DFT results

According to r²SCAN, In solute in Rh at 500 K has a grain-boundary segregation free energy ΔG_seg of -0.548 eV, a segregation energy at the most favourable site of -0.780 eV and a solute misfit volume of 5.347 Å³.

According to r²SCAN, Te dissolved in Co (hcp) at 550 K has a grain-boundary segregation free energy ΔG_seg of -0.314 eV, a segregation energy at the most favourable site of -0.473 eV and a solute misfit volume of 9.624 Å³.